{"compound": "CoGaNb4Te4", "space_group": "#72", "method": "r2SCAN+rVV10", "enthalpy of formation [eV per atom]": -0.45}
{"compound": "Ba2MgO3 (113) surface", "space_group": "#70", "method": "r2SCAN meta-GGA", "remark": "perhaps lowered by a distortion", "E_surf [J m-2]": 0.21}
{"compound": "EuGe2-type CaSi2", "space_group": "#164", "method": "r2SCAN meta-GGA", "principal EFG component V_zz at the Ca site [×10²¹ V/m²]": 1.26, "Ca-site field-gradient asymmetry parameter": 0.00, "magnitude of C_Q(Ca) [MHz]": 1.24, "Ca NQR frequency ν_NQR (highest line) [MHz]": 0.266, "principal EFG component V_zz at the Si site [×10²¹ V/m²]": -2.08, "Si-site field-gradient asymmetry parameter": 0.00}
{"compound": "Li2Ti6O13", "space_group": "#12", "system": "Li antisite on the Ti site, Wyck. 4i, x/a = 0.23, y/b = 0, z/c = 0.77", "method": "r2SCAN with HSE06 band edges", "number of unpaired electrons per defect of charge +3": 2, "number of unpaired electrons per defect of charge +1": 0.00, "number of unpaired electrons per defect of charge 0": 1, "number of unpaired electrons per defect of charge -1": 0.00, "number of unpaired electrons per defect of charge -3": 0.00}
{"compound": "AgCu2AsS4", "space_group": "I-42m", "system": "(101) surface", "method": "r2SCAN meta-GGA", "E_surf [J m-2]": 0.37}
{"compound": "amorphous Si71K29 oxide", "method": "r2SCAN+rVV10", "remark": "a learned potential made the glass; this method failed its lab check; its conductivities tend to be low", "harmonic Allen-Feldman heat conductivity at 300 K [W/mK]": 0.638, "thermal diffusivity (300 K) [mm²/s]": 0.389}
{"compound": "MgNb4VO12", "space_group": "P1", "method": "r2SCAN+U", "mean atomic volume [A^3/atom]": 12.3}
{"compound": "Lu2Ti4O11", "space_group": "#15", "system": "Ti-site vacancy, 8f site, fractional coordinates 0.03, 0.48, 0.4", "method": "r2SCAN with HSE06 band edges", "number of unpaired electrons per defect of charge +2": 0.00, "number of unpaired electrons per defect of charge +1": 1, "number of unpaired electrons per defect of charge 0": 0.00, "number of unpaired electrons per defect of charge -1": 1, "number of unpaired electrons per defect of charge -2": 0.00, "number of unpaired electrons per defect of charge -4": 0.00}